First-principles data

Calculations on Ti$_{2}$MnCoRh$_{2}$Ga$_{2}$ (P-4m2, #115) with r2SCAN meta-GGA yield a Ti 3d orbital occupancy per atom of 2.9, a barycentre of the filled part of the Ti 3d band referenced to the Fermi energy of -2.41 eV, a Mn 3d orbital occupancy per atom of 5.6, a barycentre of the filled part of the Mn 3d band referenced to the Fermi energy of -3.03 eV, a Co 3d orbital occupancy per atom of 7.8 and a barycentre of the filled part of the Co 3d band referenced to the Fermi energy of -2.32 eV.
Calculations on double perovskite Ba2ScNbO6 (Fm-3m) with r2SCAN meta-GGA yield a Ba 5p orbital occupancy per atom of 5.9, an occupied Ba 5p band center relative to the valence band maximum of -10.39 eV, a Sc 3d orbital occupancy per atom of 1.2, an occupied Sc 3d band center relative to the valence band maximum of -2.41 eV, a Nb 4d orbital occupancy per atom of 2.6 and an occupied Nb 4d band center relative to the valence band maximum of -3.28 eV.
With r2SCAN+rVV10, we obtain for CsGeAsTe3 (P21/m) a Te 5p orbital occupancy per atom of 4.4 and an occupied Te 5p band center relative to the valence band maximum of -2.28 eV.
With r2SCAN meta-GGA, we obtain for ZrTiCu2 (P4/mmm) a Zr 4d orbital occupancy per atom of 3.3, a barycentre of the filled part of the Zr 4d band referenced to the Fermi energy of -1.86 eV, a Ti 3d orbital occupancy per atom of 3.0, a barycentre of the filled part of the Ti 3d band referenced to the Fermi energy of -1.79 eV, a Cu 3d orbital occupancy per atom of 9.6 and a barycentre of the filled part of the Cu 3d band referenced to the Fermi energy of -3.43 eV.
With r2SCAN meta-GGA, we obtain for AgCuSe (Cm, #8) an Ag 4d orbital occupancy per atom of 9.8, an occupied Ag 4d band center relative to the valence band maximum of -4.34 eV, a Cu 3d orbital occupancy per atom of 9.8, an occupied Cu 3d band center relative to the valence band maximum of -2.45 eV, a Se 4p orbital occupancy per atom of 4.8 and an occupied Se 4p band center relative to the valence band maximum of -3.72 eV.
Calculations on Y$_{4}$PdC$_{2}$ (Cmcm, #63) with r2SCAN meta-GGA yield an Y 4d orbital occupancy per atom of 1.9, a Pd 4d orbital occupancy per atom of 9.3, a barycentre of the filled part of the Pd 4d band referenced to the Fermi energy of -3.46 eV, a C 2p orbital occupancy per atom of 3.4 and a barycentre of the filled part of the C 2p band referenced to the Fermi energy of -1.61 eV.
Calculations on Sr$_{2}$Pd$_{4}$SnSb$_{3}$ (P-4m2, #115) with r2SCAN meta-GGA yield a Pd 4d orbital occupancy per atom of 9.4, a barycentre of the filled part of the Pd 4d band referenced to the Fermi energy of -3.29 eV, a Sn 5s orbital occupancy per atom of 1.6, a barycentre of the filled part of the Sn 5s band referenced to the Fermi energy of -7.28 eV, a Sn 5p orbital occupancy per atom of 2.8 and a barycentre of the filled part of the Sn 5p band referenced to the Fermi energy of -3.02 eV.
Calculations on Ba$_{2}$CaPtO$_{6}$ (Fm-3m, #225) with r2SCAN meta-GGA yield a Ba 5p orbital occupancy per atom of 5.9, a barycentre of the filled part of the Ba 5p band referenced to the Fermi energy of -11.24 eV, a Pt 5d orbital occupancy per atom of 7.0, a barycentre of the filled part of the Pt 5d band referenced to the Fermi energy of -5.34 eV, an O 2p orbital occupancy per atom of 5.1 and a barycentre of the filled part of the O 2p band referenced to the Fermi energy of -2.38 eV.
With r2SCAN meta-GGA, we obtain for La2Zn2Al (C2/m) a La 5d orbital occupancy per atom of 2.5, a barycentre of the filled part of the La 5d band referenced to the Fermi energy of -1.60 eV, a La 4f orbital occupancy per atom of 0.1, a barycentre of the filled part of the La 4f band referenced to the Fermi energy of -1.09 eV, a Zn 3d orbital occupancy per atom of 9.9 and a barycentre of the filled part of the Zn 3d band referenced to the Fermi energy of -7.21 eV.
Calculations on Ta$_{2}$MoMn (Pmma, #51) with r2SCAN meta-GGA yield a Ta 5d orbital occupancy per atom of 3.9, a barycentre of the filled part of the Ta 5d band referenced to the Fermi energy of -2.42 eV, a Mo 4d orbital occupancy per atom of 5.4, a barycentre of the filled part of the Mo 4d band referenced to the Fermi energy of -2.21 eV, a Mn 3d orbital occupancy per atom of 5.9 and a barycentre of the filled part of the Mn 3d band referenced to the Fermi energy of -1.68 eV.
With r2SCAN meta-GGA, we obtain for La$_{2}$NiPtSi$_{4}$ (Amm2, #38) a La 5d orbital occupancy per atom of 2.3, a barycentre of the filled part of the La 5d band referenced to the Fermi energy of -2.73 eV, a La 4f orbital occupancy per atom of 0.2, a barycentre of the filled part of the La 4f band referenced to the Fermi energy of -2.13 eV, a Ni 3d orbital occupancy per atom of 8.9 and a barycentre of the filled part of the Ni 3d band referenced to the Fermi energy of -1.91 eV.
With r2SCAN meta-GGA, we obtain for SrNiC2 (Amm2) a Ni 3d orbital occupancy per atom of 8.8, an occupied Ni 3d band center relative to the valence band maximum of -1.87 eV, a C 2p orbital occupancy per atom of 3.4 and an occupied C 2p band center relative to the valence band maximum of -4.71 eV.
Calculations on Ta$_{3}$WMn$_{2}$ (P4/mmm, #123) with r2SCAN meta-GGA yield a Ta 5d orbital occupancy per atom of 4.0, a barycentre of the filled part of the Ta 5d band referenced to the Fermi energy of -2.62 eV, a W 5d orbital occupancy per atom of 5.0, a barycentre of the filled part of the W 5d band referenced to the Fermi energy of -2.39 eV, a Mn 3d orbital occupancy per atom of 5.9 and a barycentre of the filled part of the Mn 3d band referenced to the Fermi energy of -1.80 eV.
With r2SCAN meta-GGA, we obtain for AgV$_{2}$O$_{6}$ (C2/c, #15) an Ag 4d orbital occupancy per atom of 9.3, an occupied Ag 4d band center relative to the valence band maximum of -2.79 eV, a V 3d orbital occupancy per atom of 2.9, an occupied V 3d band center relative to the valence band maximum of -3.75 eV, an O 2p orbital occupancy per atom of 4.8 and an occupied O 2p band center relative to the valence band maximum of -2.88 eV.
Calculations on La$_{8}$Sb$_{3}$Te$_{4}$S (R-3m, #166) with r2SCAN+rVV10 yield a La 5d orbital occupancy per atom of 2.1, a La 4f orbital occupancy per atom of 0.2, a barycentre of the filled part of the La 4f band referenced to the Fermi energy of -2.04 eV, a Sb 5s orbital occupancy per atom of 1.5, a barycentre of the filled part of the Sb 5s band referenced to the Fermi energy of -9.31 eV and a Sb 5p orbital occupancy per atom of 3.7.
With r2SCAN meta-GGA, we obtain for LaCu$_{2}$AlGe (P4/nmm, #129) a La 5d orbital occupancy per atom of 2.3, a barycentre of the filled part of the La 5d band referenced to the Fermi energy of -2.35 eV, a La 4f orbital occupancy per atom of 0.2, a barycentre of the filled part of the La 4f band referenced to the Fermi energy of -1.83 eV, a Cu 3d orbital occupancy per atom of 9.7 and a barycentre of the filled part of the Cu 3d band referenced to the Fermi energy of -3.34 eV.
With r2SCAN meta-GGA, we obtain for MnNi3Al4 (P4/mmm) a Mn 3d orbital occupancy per atom of 5.8, a barycentre of the filled part of the Mn 3d band referenced to the Fermi energy of -2.37 eV, a Ni 3d orbital occupancy per atom of 9.0, a barycentre of the filled part of the Ni 3d band referenced to the Fermi energy of -2.44 eV, an Al 3p orbital occupancy per atom of 2.4 and a barycentre of the filled part of the Al 3p band referenced to the Fermi energy of -4.39 eV.
With r2SCAN+rVV10, we obtain for Na$_{2}$NpSbTe$_{4}$ (P2/m, #10) a Np 6d orbital occupancy per atom of 2.0, a Np 5f orbital occupancy per atom of 4.2, an occupied Np 5f band center relative to the valence band maximum of -0.62 eV, a Sb 5s orbital occupancy per atom of 2.0, an occupied Sb 5s band center relative to the valence band maximum of -8.87 eV and a Sb 5p orbital occupancy per atom of 2.6.
Calculations on double perovskite Sr$_{2}$GdSbO$_{6}$ with r2SCAN meta-GGA yield a Sb 5p orbital occupancy per atom of 1.1, an occupied Sb 5p band center relative to the valence band maximum of -3.95 eV, an O 2p orbital occupancy per atom of 5.1 and an occupied O 2p band center relative to the valence band maximum of -1.61 eV.
Calculations on Na$_{2}$Cm$_{2}$Ti$_{3}$O$_{10}$ (I4/mmm, #139) with r2SCAN meta-GGA yield an O 2p orbital occupancy per atom of 4.9 and an occupied O 2p band center relative to the valence band maximum of -2.52 eV.
With r2SCAN meta-GGA, we obtain for Y$_{2}$Ga$_{2}$Al$_{3}$ (C2/m, #12) an Al 3p orbital occupancy per atom of 2.1 and a barycentre of the filled part of the Al 3p band referenced to the Fermi energy of -3.12 eV.
Calculations on Ag$_{2}$In$_{2}$SiS$_{6}$ (Cc, #9) with r2SCAN meta-GGA yield a S 3p orbital occupancy per atom of 4.7 and an occupied S 3p band center relative to the valence band maximum of -2.75 eV.
Calculations on Th$_{2}$RuPt$_{3}$Si$_{4}$ (P-4m2, #115) with r2SCAN meta-GGA yield a Pt 5d orbital occupancy per atom of 8.8, a barycentre of the filled part of the Pt 5d band referenced to the Fermi energy of -4.80 eV, a Si 3p orbital occupancy per atom of 2.7 and a barycentre of the filled part of the Si 3p band referenced to the Fermi energy of -4.11 eV.
Calculations on T2-MgAl$_{2}$C$_{2}$ (P-3m1, #164) with r2SCAN meta-GGA yield an Al 3p orbital occupancy per atom of 1.7, a C 2p orbital occupancy per atom of 4.0 and an occupied C 2p band center relative to the valence band maximum of -2.77 eV.
With r2SCAN meta-GGA, we obtain for Li$_{3}$CrPu$_{2}$S$_{6}$ (C2/m, #12) a Cr 3d orbital occupancy per atom of 4.6, an occupied Cr 3d band center relative to the valence band maximum of -2.74 eV, a Pu 6d orbital occupancy per atom of 2.1, a Pu 5f orbital occupancy per atom of 5.3, an occupied Pu 5f band center relative to the valence band maximum of -0.71 eV and a S 3p orbital occupancy per atom of 4.8.
Calculations on Ca2Mn12P7 (P-6) with r2SCAN meta-GGA yield a Mn 3d orbital occupancy per atom of 5.8, a barycentre of the filled part of the Mn 3d band referenced to the Fermi energy of -3.01 eV, a P 3p orbital occupancy per atom of 4.2 and a barycentre of the filled part of the P 3p band referenced to the Fermi energy of -4.74 eV.
With r2SCAN meta-GGA, we obtain for Zn$_{3}$SiAs$_{4}$ (Pmn2$_{1}$, #31) a Zn 3d orbital occupancy per atom of 10, a barycentre of the filled part of the Zn 3d band referenced to the Fermi energy of -6.71 eV, a Si 3p orbital occupancy per atom of 2.4, an As 4s orbital occupancy per atom of 1.7, a barycentre of the filled part of the As 4s band referenced to the Fermi energy of -10.50 eV and an As 4p orbital occupancy per atom of 4.1.
With r2SCAN meta-GGA, we obtain for CaTiF$_{6}$ (C2/m, #12) a Ti 3d orbital occupancy per atom of 1.7, an occupied Ti 3d band center relative to the valence band maximum of -2.47 eV, a F 2p orbital occupancy per atom of 5.6 and an occupied F 2p band center relative to the valence band maximum of -1.28 eV.
With r2SCAN meta-GGA, we obtain for Y$_{2}$NiAl$_{2}$ (Immm, #71) an Y 4d orbital occupancy per atom of 2.0, a barycentre of the filled part of the Y 4d band referenced to the Fermi energy of -1.65 eV, a Ni 3d orbital occupancy per atom of 8.8, a barycentre of the filled part of the Ni 3d band referenced to the Fermi energy of -1.86 eV, an Al 3p orbital occupancy per atom of 2.5 and a barycentre of the filled part of the Al 3p band referenced to the Fermi energy of -2.35 eV.
With r2SCAN meta-GGA, we obtain for FeCo$_{2}$Zn (P4/mmm, #123) a Fe 3d orbital occupancy per atom of 6.7, a barycentre of the filled part of the Fe 3d band referenced to the Fermi energy of -2.97 eV, a Co 3d orbital occupancy per atom of 7.9, a barycentre of the filled part of the Co 3d band referenced to the Fermi energy of -2.04 eV, a Zn 3d orbital occupancy per atom of 10 and a barycentre of the filled part of the Zn 3d band referenced to the Fermi energy of -7.23 eV.
With r2SCAN meta-GGA, we obtain for Y$_{4}$CoAu$_{3}$ (P4/mmm, #123) an Y 4d orbital occupancy per atom of 2.2, a barycentre of the filled part of the Y 4d band referenced to the Fermi energy of -2.33 eV, a Co 3d orbital occupancy per atom of 7.8, a barycentre of the filled part of the Co 3d band referenced to the Fermi energy of -1.92 eV, an Au 5d orbital occupancy per atom of 9.6 and a barycentre of the filled part of the Au 5d band referenced to the Fermi energy of -5.08 eV.
Calculations on C$_{16}$H$_{18}$N$_{2}$O$_{3}$ (P2$_{1}$, #4) with r2SCAN+rVV10 yield a N 2p orbital occupancy per atom of 3.8 and an occupied N 2p band center relative to the valence band maximum of -5.97 eV.